First-principles data

[r²SCAN] CsCu3Se2 (P-3m1): unit cell volume (6 atoms) = 178.1 Å³